Computed values

According to HSE, K3Lu3SeS5 (P31m) has a calculated band gap of 3.4 eV.
According to PBE0, Ca1 Mg5 P4 (P-3m1, No. 164) has a calculated band gap of 2.6 eV.
According to r²SCAN+rVV10, Cs2CaYbAs2 (P-4m2) has a calculated band gap of 0.0 eV.
According to r²SCAN, Ag2 Ca1 Sn1 (Pmmn, No. 59) has a calculated band gap of 0.0 eV.
According to DD-RSH-CAM, C₁₄N₂H₆SeO (P1, No. 1) has a calculated band gap of 2.9 eV.
At the HSEsol level, ordered Cd₀.₅Hg₀.₅Se₀.₅Te₀.₅ (Pmm2, No. 25) shows a calculated band gap of 0.4 eV.
At the HSE level, NaUIBr4 (C2/m) shows a calculated band gap of 2.9 eV.
According to rMS-RPBEl, Al1 Ga1 S4 Sr1 (P4/nbm, No. 125) has a calculated band gap of 3.0 eV.